Simulation summary

When the yttrium copper rhodium oxide YCu3Rh4O12 in Im-3, cubic is calculated with r²SCAN, the calculated direct gap E_g^dir is 0.15 eV. When Mn4P6ON12 in I-43m, cubic is calculated with HSE, the calculated direct gap E_g^dir is 4.34 eV.